* CuInSnS4 thiospinel (Imma, no. 74): r²SCAN constant-volume heat capacity at 50 K 44.1 J/(mol K), constant-volume heat capacity at 100 K 95.9 J/(mol K), constant-volume heat capacity at 200 K 144.9 J/(mol K), constant-volume heat capacity at 298 K 159.6 J/(mol K), constant-volume heat capacity at 600 K 170.8 J/(mol K), constant-volume heat capacity at 1000 K 172.9 J/(mol K)
* In3AsSe3 (Cm, no. 8): r2SCAN+rVV10 constant-volume heat capacity at 50 K 72.8 J/(mol K), constant-volume heat capacity at 100 K 124.6 J/(mol K), constant-volume heat capacity at 200 K 158.2 J/(mol K), constant-volume heat capacity at 298 K 166.6 J/(mol K), constant-volume heat capacity at 600 K 172.9 J/(mol K), constant-volume heat capacity at 1000 K 173.6 J/(mol K)
* Ag2SiTe3 (Cc, no. 9): r2SCAN+rVV10 constant-volume heat capacity at 50 K 73.8 J/(mol K), constant-volume heat capacity at 100 K 111.0 J/(mol K), constant-volume heat capacity at 200 K 135.0 J/(mol K), constant-volume heat capacity at 298 K 142.2 J/(mol K), constant-volume heat capacity at 600 K 147.6 J/(mol K), constant-volume heat capacity at 1000 K 148.8 J/(mol K)
* FeAlO(PO4) (P21/c): r2SCAN+U constant-volume heat capacity at 50 K 17.6 J/(mol K), constant-volume heat capacity at 100 K 50.4 J/(mol K), constant-volume heat capacity at 200 K 98.4 J/(mol K), constant-volume heat capacity at 298 K 129.6 J/(mol K), constant-volume heat capacity at 600 K 172.0 J/(mol K), constant-volume heat capacity at 1000 K 188.8 J/(mol K)
* KLiBeF4 (P63): r²SCAN constant-volume heat capacity at 50 K 35.0 J/(mol K), constant-volume heat capacity at 100 K 69.3 J/(mol K), constant-volume heat capacity at 200 K 109.9 J/(mol K), constant-volume heat capacity at 298 K 133.7 J/(mol K), constant-volume heat capacity at 600 K 161.0 J/(mol K), constant-volume heat capacity at 1000 K 169.4 J/(mol K)
* YCo2B2 (I4/mmm): r²SCAN constant-volume heat capacity at 50 K 11.5 J/(mol K), constant-volume heat capacity at 100 K 39.0 J/(mol K), constant-volume heat capacity at 200 K 76.5 J/(mol K), constant-volume heat capacity at 298 K 96.5 J/(mol K), constant-volume heat capacity at 600 K 116.0 J/(mol K), constant-volume heat capacity at 1000 K 121.5 J/(mol K)
* Cs2SiP2 (Ibam, no. 72): r2SCAN+rVV10 constant-volume heat capacity at 50 K 51.0 J/(mol K), constant-volume heat capacity at 100 K 77.0 J/(mol K), constant-volume heat capacity at 200 K 102.5 J/(mol K), constant-volume heat capacity at 298 K 113.0 J/(mol K), constant-volume heat capacity at 600 K 121.5 J/(mol K), constant-volume heat capacity at 1000 K 123.5 J/(mol K)
* KDyS2 (R-3m, no. 166): r2SCAN+rVV10 constant-volume heat capacity at 50 K 26.8 J/(mol K), constant-volume heat capacity at 100 K 61.2 J/(mol K), constant-volume heat capacity at 200 K 86.4 J/(mol K), constant-volume heat capacity at 298 K 93.2 J/(mol K), constant-volume heat capacity at 600 K 98.0 J/(mol K), constant-volume heat capacity at 1000 K 99.2 J/(mol K)